r2SCAN predicts that Cs2Ge4K2O15Ta2 [C2] has a cell volume (50 atoms) of 842.5 Å³ and a volume per atom of 16.85 Å³.

r2SCANh predicts that Ca7Nb16O32Pb [Cm] has a volume of the conventional unit cell (112 atoms) of 1415 Å³.

r2SCAN predicts that GaGe2LaTi [I-4m2] has a conventional cell volume of 203.2 Å³ and a number of atoms in the cell of 10.

SevenNet-l3i5 (machine-learned potential) predicts that GeRu2Zn [P4/mmm] has a unit cell volume of 56.46 Å³ and a number of formula units Z of 1.

PET-MAD-S 1.6 (machine-learned potential) gives F6IK2Pb [Fm-3m] a unit cell volume (40 atoms) of 979.6 Å³.

r2SCAN+rVV10 predicts that C15H18N2O4 [P-1] has a unit cell volume of 688.0 Å³ and a number of formula units Z of 2.

N12 predicts that Ac2CaO4 [I4/mmm] has a conventional cell volume (14 atoms) of 232.6 Å³.

rVV10 gives Hf2S4Se2Zr [Cm] a cell volume of 430.0 Å³ and a number of formula units Z of 2.

r2SCAN+rVV10 gives AlB2-type niobium diboride a volume of the unit cell of 27.60 Å³ and a number of atoms in the cell of 3.

PET-MAD-S 1.6 (machine-learned potential) predicts that CdPb2Se4Sn [R3m] has a unit cell volume (hexagonal axes, Z = 3) of 655.2 Å³ and a volume per atom of 27.30 Å³.

PBE predicts that Bi2Te [P-3m1] has a cell volume (12 atoms) of 425.8 Å³.

r2SCAN gives Mo3NiSi4 [R3] a volume of the conventional unit cell (hexagonal axes, Z = 3) of 327.4 Å³.

PBEsol predicts that Ca3HfTiO7 [I4mm] has a cell volume of 308.7 Å³ and a number of atoms in the cell of 24.

r2SCAN gives ScHf2N3 [P63mc] a unit cell volume of 138.2 Å³ and a number of formula units Z of 2.

r2SCAN+rVV10 gives Ca2NiSr [Cmcm] a volume of the unit cell (16 atoms) of 518.2 Å³ and a volume per atom of 32.39 Å³.

r2SCAN gives BePbS2 [C2/m] (remark: doubtful: it relaxed to a cell whose proportions differ from the given one's by over 8%) a volume of the unit cell (Z = 6) of 550.6 Å³ and a volume per atom of 22.94 Å³.

r2SCAN gives CFe4P3Sr2 [Amm2] a conventional cell volume (20 atoms) of 330.0 Å³.

PBEsol predicts that CoPd5 [P-6m2] has a unit cell volume (6 atoms) of 84.14 Å³.

PBEsol gives O5SiW [Amm2] a unit cell volume of 160.6 Å³ and a number of formula units Z of 2.

PET-MAD-S 1.6 (machine-learned potential) gives Pb3Cd2S3Te2 [R3m] a conventional cell volume (hexagonal axes) of 812.7 Å³ and a number of atoms in the cell of 30.

PBEsol predicts that Mo2W3 [R-3m] has a cell volume (hexagonal axes) of 233.0 Å³, a number of atoms in the cell of 15 and a volume per atom of 15.53 Å³.

WC predicts that Ge2MoTi [P-6m2] has a unit-cell volume of 62.50 Å³ and a number of formula units Z of 1.

r2SCAN gives Al2GaPd5 [Cmmm] a cell volume (Z = 2) of 230.2 Å³.

PBEsol predicts that TiTaGe [P4/nmm] has a unit cell volume of 95.00 Å³ and a number of atoms in the cell of 6.